DFT results

Nd7Co6Al7 (P4/mbm) by r2SCAN meta-GGA → density of states at the Fermi energy 0.43 per eV per atom
Rb3AsF6 (R3) by r2SCAN meta-GGA → effective mass of conduction electrons within the a–b plane 2.9 m₀, electron effective mass along c 1.6 m₀